DFT results

* Cs2LiTlCl6 in Fm-3m, (001) in-plane biaxial strain of +1%: DFT (PBEsol) εs 16.7
* chalcopyrite CdSnAs2, Au_Sn, 1 out of 8: HSE06 hybrid DFT calculated HOMO-LUMO gap 0.000 eV
* AlP in P63/mmc: DFT (PBEsol) lowest q = 0 optical phonon frequency ν_opt (minus sign if imaginary) -245.5 cm⁻¹
* rock-salt ZnO in Fm-3m, +1.8% shear strain between [110] and [001]: HSE03 calculated bandgap energy 2.39 eV [observed: unstrained ZnO (phase not stated): band gap = 3.2 eV (probably optical gap)]
* MgNbNi6 in P4/mmm: r2SCAN meta-GGA hyperbolic spectral bandwidth Δ(ħω) 0.00 eV, avg. Im ε_inter for λ from 800 to 2500 nm 45
* low-temperature GeS2 in Fdd2, Cl_S, crystallographic site 16b, atomic coordinates (0.09, 0.27, 0.41): HSE06 hybrid DFT (+/0) level relative to the valence band maximum 1.97 eV, (+/0) level's depth below the conduction band minimum 1.55 eV, (0/-) level relative to the valence band maximum 2.27 eV, (0/-) level's depth below the conduction band minimum 1.26 eV
* CaLaRhCu in Amm2: r2SCAN meta-GGA ωp 3.69 eV, vF,rms 4.48 ×10⁵ m/s, resistivity–mean free path product (ρλ) 17.0 ×10⁻¹⁶ Ω m², lowest free-carrier plasma energy 3.58 eV, largest principal plasma frequency 3.75 eV, ρλ along the most favorable axis 16.5 ×10⁻¹⁶ Ω m²
* Sr2CaP4 in Fdd2: HSE06+SOC intrinsic Seebeck coefficient along the a axis at 900 K 233 μV/K, b-axis Seebeck coefficient αb (undoped, T = 900 K) -664 μV/K, Seebeck coefficient along c at zero doping and T = 900 K -455 μV/K
* ordered Mg0.25Cd0.5Zn0.25Te in I-4: HISS calculated Eg (HISS) 2.42 eV, calculated difference between the lowest direct and fundamental band gaps (E_dir − Eg) in HISS 0.00 eV
* NaSrMnH6 in F-43m: r2SCAN meta-GGA Vzz at the Na nucleus -0.175 ×10²¹ V/m², (Vxx − Vyy)/Vzz at the Na site 0.00, unsigned quadrupole coupling constant (QCC) of Na 0.439 MHz, highest zero-field quadrupole resonance frequency of the Na nuclei 0.220 MHz, Vzz at the Sr nucleus -1.30 ×10²¹ V/m², (Vxx − Vyy)/Vzz at the Sr site 0.00
* Na2TlAlO4 in I-4: r2SCAN meta-GGA n-type DOS effective mass 0.44 m0, conduction-band effective DOS at room temperature 7.4e+18 cm⁻³, hole effective mass mh* 3.4 m0, valence band DOS mass 6.0 m0, hole effective density of states (Nv) at room temperature 3.6e+20 cm⁻³, energy spacing of the two uppermost valence bands 0.13 eV
* Ta2PdS6 in C2/m, conduction electrons: r2SCAN+SOC (remark: The undoped crystal's own electrons and holes change the coefficient by 10 μV/K or more up to 10²⁰ per cm³ at 300 K, up to 10²⁰ at 600 K and up to 10²¹ at 900 K, and the second set's often at heavier doping and lower temperature too. Those values hang on the overlap, and on giving electrons and holes the same relaxation time. r2SCAN can close a real gap. HSE06 gives these bands a gap of 0.32 eV) S at carrier concentration 1e+18 cm⁻³ and T = 600 K -9 μV/K, S at carrier concentration 1e+19 cm⁻³ and T = 600 K -13 μV/K, S at carrier concentration 1e+20 cm⁻³ and T = 600 K -48 μV/K, S at carrier concentration 1e+21 cm⁻³ and T = 600 K -65 μV/K
* Sr6SnO8 in Fm-3m, N_O, 24e site, x = 0.21, y = 0, z = 0, in the growth limit that most favours the defect: r2SCAN with HSE06 band edges (remark: further charges may be stable) formation energy with the Fermi level at midgap 2.98 eV
* InGeTe2 in R-3m, (0001) biaxial strain, ε∥ = +3%, ε⊥ = 0: DFT (PBEsol) near-Fermi-level density of states (DOS, window half-width ≈ 0.2 eV) 0.459 states/eV per atom, mean magnitude of the group velocity on the Fermi surface 7.088 10⁵ m/s, ħω_p (directional average) 5.176 eV, in-plane Drude plasma frequency 5.038 eV, free-carrier plasma energy in the c direction 5.443 eV, direction-averaged ρλ 14.95 10⁻¹⁶ Ω m²
* CrP4 in C2/c: vdW-DF3-opt2 V/N 14.8 Å³ per atom
* ordered CaZn2In1.5Al0.5 in P-4m2: r2SCAN meta-GGA Im ε_inter at ħω = 3 eV 18, Im ε_inter at ħω = 5 eV 4.3
* CsKVS3 in C2/m: r2SCAN+rVV10 E_above_hull 3 meV/atom, cohesive energy (E_coh) 4.05 eV atom⁻¹, calculated density 2.97 g/cm³
* BaCaHgBi2 in Cmc21, (010) facet, 9.3 Å thick layer: r2SCAN meta-GGA VBM depth below vacuum 2.35 eV
* MgGa2Se4 in R-3m: r2SCAN+rVV10 4s orbital population per Ga atom (occupied states) 1.0, normalized first moment of the occupied Ga 4s projected density of states about the VBM -7.56 eV, 4p orbital population per Ga atom (occupied states) 1.7, 4p orbital population per Se atom (occupied states) 4.7, normalized first moment of the occupied Se 4p projected density of states about the VBM -2.69 eV
* FeCo2Sn4 in I4/mmm: DFT (PBEsol) V/N 16.9 Å³ per atom
* GaBr in C2/m: r2SCAN+rVV10 shifted to the HSE06 gap real part of the refractive index for E ∥ b at 589 nm 2.81, index of refraction at 589 nm almost perpendicular to the ab-plane 2.16, 589 nm refractive index along an indicatrix axis inclined at 8° to a 2.26
* TiFe2Zn in P4/mmm: r2SCAN meta-GGA 3d orbital population per Ti atom (occupied states) 3.1, band center ε_3d − EF of occupied Ti states -2.20 eV, 3d orbital population per Fe atom (occupied states) 6.9, band center ε_3d − EF of occupied Fe states -2.48 eV, 3d orbital population per Zn atom (occupied states) 9.9, band center ε_3d − EF of occupied Zn states -7.58 eV
* LaPt4Si in Cmcm: r2SCAN meta-GGA CIELAB lightness 79, a* coordinate in CIELAB color space -1, b* value 2, CIELAB chroma 3
* Ba2MgB6O12 in R-3, K_Ba, under the most favorable growth conditions for the defect: r2SCAN with HSE06 band edges (remark: further charges may be stable) formation energy in the 0 charge state with the Fermi level at the valence band maximum 1.92 eV, formation energy in the -1 charge state with the Fermi level at the valence band maximum 3.59 eV